Q: What does SevenNet-l3i5 (machine-learned potential) give for Ta3S in Pm-3n, no. 223?
A: The conventional cell volume is 134.0 Å³, the number of atoms in the cell is 8 and the volume per atom is 16.75 Å³.

Q: What does AM05 give for PbFCl in F-43m, no. 216?
A: The unit cell volume is 279.3 Å³ and the number of formula units Z is 4.

Q: What does DFT (r2SCAN) give for Mn2CoIr6Ga2Ge in Immm?
A: The volume of the unit cell is 328.6 Å³ and the number of formula units Z is 2.

Q: What does DFT-PBEsol give for Sb3O4I in P4/mmm?
A: The cell volume (8 atoms) is 138.4 Å³.

Task: estimate the r2SCAN+rVV10 result for Hg4MnTe4S in I-4.
Answer: unit cell volume 638.0 Å³, number of formula units Z 2 and volume per atom 31.90 Å³

Task: estimate the r2SCAN+rVV10 result for C13H10N2O in P21.
Answer: cell volume V 463.3 Å³ and number of atoms in the cell 52

Task: estimate the DFT-PBE result for Ti3VO8 in Cm, no. 8.
Answer: cell volume V 288.1 Å³, number of formula units Z 2 and volume per atom 12.01 Å³

Q: What does DFT (r2SCAN) give for Al3SbAs2 in P3m1?
A: The unit cell volume (6 atoms) is 150.0 Å³.

Task: estimate the rVV10 result for H in P63/mmc, no. 194 (remark: doubtful: two programs disagree under rVV10).
Answer: conventional cell volume (4 atoms) 43.77 Å³

Q: What does r2SCAN+rVV10 give for TiCu3P2 in P2/m, no. 10?
A: The conventional cell volume is 415.2 Å³ and the number of formula units Z is 5.

Q: What does DFT (r2SCAN) give for NaGaSe2 in I4/mcm, no. 140?
A: The volume of the conventional unit cell is 371.0 Å³ and the number of formula units Z is 4.

Task: estimate the DFT-PBEsol result for body-centered cubic Ba (remark: doubtful).
Answer: cell volume 116.3 Å³, number of atoms in the cell 2 and volume per atom 58.14 Å³

Q: What does MS0 give for WNb3C3 in R3m?
A: The unit cell volume (hexagonal axes, 21 atoms) is 252.1 Å³.

Q: What does DFT (r2SCAN) give for CaLa(O2)2F in Cm, no. 8?
A: The unit-cell volume is 175.4 Å³ and the number of formula units Z is 2.

Q: What does DFT (r2SCAN) give for ZnCuIr4Sn4 in C2/m, no. 12?
A: The volume of the unit cell (20 atoms) is 358.2 Å³.

Task: estimate the PET-OMAD-S (machine-learned potential) result for B2 SiRu.
Answer: volume of the conventional unit cell 24.61 Å³, number of atoms in the cell 2 and volume per atom 12.30 Å³

Task: estimate the hybrid DFT (HSE06) result for In5Ga2P3As4 in R3m, no. 160.
Answer: volume of the conventional unit cell (hexagonal axes, Z = 3) 1080 Å³ and volume per atom 25.72 Å³

Task: estimate the DFT (LDA) result for NiOsAl2 in P4/mmm.
Answer: unit-cell volume (Z = 1) 49.42 Å³ and volume per atom 12.35 Å³

Task: estimate the DFT (r2SCAN) result for YPd3P2 in C2/m, no. 12.
Answer: cell volume (Z = 6) 591.5 Å³

Q: What does hybrid DFT (HSE06) give for Li2PdAl in F-43m, no. 216?
A: The unit-cell volume (Z = 4) is 224.0 Å³.

Task: estimate the DFT (r2SCAN) result for LiNb8O10 in I41/amd, no. 141.
Answer: cell volume (Z = 4) 940.9 Å³

Task: estimate the SCAN result for CdI2-type MgI2.
Answer: volume of the conventional unit cell (3 atoms) 107.0 Å³

Task: estimate the DFT (r2SCAN) result for Ba24AgMo7O48 in P-1, no. 2.
Answer: cell volume V 1296 Å³ and number of atoms in the cell 80

Q: What does MACE-MPA-0 (machine-learned potential) give for Ag2InGaS4 in Ama2?
A: The conventional cell volume is 763.8 Å³ and the number of formula units Z is 4.

Task: estimate the DFT-PBEsol result for ZnY2O4 in Cmcm.
Answer: unit cell volume 365.1 Å³, number of atoms in the cell 28 and volume per atom 13.04 Å³

Q: What does SevenNet-0 (machine-learned potential) give for Mg3CdGe4O8 in Pm, no. 6?
A: The volume of the unit cell is 243.5 Å³, the number of atoms in the cell is 16 and the volume per atom is 15.22 Å³.

Task: estimate the DFT-PBE result for CsKNO8Br in F222, no. 22.
Answer: unit cell volume (Z = 4) 891.0 Å³

Q: What does DFT (r2SCAN) give for TlGaTe2 in I4/mcm?
A: The cell volume is 508.2 Å³ and the number of formula units Z is 4.

Task: estimate the DFT-PBE result for Sc3BSn in Pm-3m, no. 221.
Answer: volume of the conventional unit cell (5 atoms) 100.8 Å³ and volume per atom 20.16 Å³

Task: estimate the PET-OMat-S (machine-learned potential) result for rock-salt NbC.
Answer: unit cell volume 91.40 Å³ and number of formula units Z 4

Q: What does PET-OMat-S+D3(BJ) (machine-learned potential) give for In5P4As in Imm2, no. 44?
A: The volume of the unit cell (20 atoms) is 522.7 Å³.

Q: What does DFT (LDA) give for InSbSSe2 in P3m1, no. 156?
A: The conventional cell volume (Z = 1) is 119.3 Å³ and the volume per atom is 23.87 Å³.